First-principles data

Compound	Symmetry	System	Functional	Remark	Energy of formation [eV/atom]	experiment
tetragonal Co8 Mo1	I4/mmm	-	BEEF-vdW	doubtful: it includes the strain energy of another functional's geometry	0.10	-
monoclinic F2 Ge1 O1 Sn1	C2/m	-	r²SCAN+rVV10	-	-1.95	-
orthorhombic Ca1 P2 Sr2	Cmc2_1	-	r²SCAN+rVV10	-	-1.29	-
orthorhombic Hf1 Pt1 Zr1	Fmmm	-	DFT-r2SCAN	-	-0.82	-
Pb3O2Se	Cmcm	-	r²SCAN+rVV10	-	-1.01	-
tetragonal Cr8 Hf2 Ta1 W1	P-4m2	-	DFT-HSE06	-	0.68	-
Ga2Al3P5	R3m	-	PET-OMat-S (machine-learned potential)	-	-0.55	-
Zr3MoN4	Pmm2	-	vdW-DF-C09	-	-1.82	-
monoclinic Hf2 Ni2 Si6 Ti1 W1	Cm	-	SevenNet-0 (machine-learned potential)	-	-0.49	-
Mg2CdZnS4	Amm2	-	DFT-PBEsol	-	-1.06	-
chalcopyrite cadmium tin arsenide	-	-	r²SCAN0	-	-0.24	formation enthalpy -60.7 kJ/mol
monoclinic B2 Ti1 V1	P2_1/m	superlattice with a 4 + 4 repeat	DFT-r2SCAN	-	-0.88	-
monoclinic Ba2 Cr1 O5	C2/m	-	DFT-r2SCAN	-	-2.62	-
orthorhombic Ir2 La3 Si2	Cmcm	-	DFT-r2SCAN	-	-0.96	-
orthorhombic copper gallium oxide	Pna2_1	-	r²SCAN+rVV10	-	-1.37	-
cubic Au3 Ta1 Te4	P-43m	-	r²SCAN+rVV10	-	-0.20	-
orthorhombic Ca1 F4 Ge1	Amm2	-	DFT-r2SCAN	-	-3.11	-
B4N3Sb	Amm2	-	PET-OMAD-S (machine-learned potential)	-	-0.24	-
triclinic O40 Sb9 V11	P-1	-	r²SCAN+U	-	-2.11	-
tetragonal Li1 N1 O4 Zn1	I-4	-	DFT-HSE06	-	-0.91	-
monoclinic Ge1 S4 Sn3	Pm	-	r²SCAN+rVV10	-	-0.45	-
La2Y3Se4	Immm	-	r²SCAN+rVV10	-	-1.83	-
tetragonal Co2 Ni1 W1	P4/mmm	-	RPA@r²SCAN	-	0.08	-
monoclinic Pt1 S1 Se3 Ti1	Pm	-	optB88-vdW	-	-0.82	-
orthorhombic Mg2 O5 Te1	Cmcm	-	DFT-r2SCAN	-	-2.08	-
rhombohedral Bi1 K4 Pu3 S8	R-3m	-	r²SCAN+rVV10	-	-1.73	-
La2AgSn8	P4/mmm	-	DFT-r2SCAN	-	-0.32	-
cubic Li1 Pt1 Rh1 Si1	F-43m	-	DFT-r2SCAN	-	-0.86	-
tetragonal Cs2 Ni1 Se16	P42_12	-	r²SCAN+rVV10	-	-0.30	-
monoclinic Li1 Np1 O8 Ti2	C2/m	-	DFT-r2SCAN	-	-2.89	-
monoclinic N6 Si2 Sr5	C2/c	-	DFT-r2SCAN	-	-1.20	-
Sc6Ga2N	Fm-3m	-	DFT-r2SCAN	-	-0.83	-